SbAs (antimony arsenide) (space group P2$_{1}$3), temperature: 300
functional: self-consistent phonons (a learned potential corrected by r2SCAN, on DFT's structure as the potential relaxed it when warm)
minimum T with no imaginary phonon modes (SCPH + r²SCAN-corrected MLIP): 0.0 K
lattice anharmonicity σ at room temperature (SCPH with an r²SCAN-corrected force field, zero-point effects omitted): 0.20